Q: What does r2SCAN give for Rb3Y2(AsO4)3 (R-3c, No. 167)?
A: The magnetic moment per formula unit is 0.00 μB.

Task: estimate the r2SCAN+rVV10 result for LiBi2Sb (P4/mmm).
Answer: magnetic moment per formula unit 0.00 μB

Q: What does r2SCAN give for Co4B3 (C2/c, No. 15)?
A: The magnetic moment is 0.00 μB per formula unit.

Q: What does PBEsol give for Ti3WRu3Co (P4mm, No. 99) (remark: another spin order may be lower)?
A: The magnetic moment per formula unit is 1.59 μB.

Q: What does r2SCAN+rVV10 give for Ac6WO12 (R-3, No. 148)?
A: The magnetic moment is 0.00 μB per formula unit.

Q: What does r2SCAN give for AuAlWO6 (Pbcm, No. 57)?
A: The total magnetic moment is 0.00 μB per formula unit.

Task: estimate the r2SCAN result for HfV3Ga2N2 (P3m1, No. 156).
Answer: magnetic moment 0.00 μB per formula unit

Task: estimate the r2SCAN result for ScHf6N8 (Fm-3m, No. 225).
Answer: total magnetic moment 0.00 μB/formula unit

Task: estimate the r2SCAN result for MoCo2Pt (P4/mmm) (remark: another spin order may be lower).
Answer: total spin moment 2.46 μB per formula unit

Q: What does r2SCANh give for Bi4W2O11Te (P2/c, No. 13)?
A: The net magnetic moment is 0.00 μB per formula unit.

Task: estimate the r2SCAN+rVV10 result for Tl2BaPuCl8 (P2/m, No. 10).
Answer: magnetic moment per formula unit 4.00 μB

Task: estimate the HSE06 result for AgIn2SbTe2 (I-4m2, No. 119).
Answer: total magnetic moment per formula unit 0.00 μ_B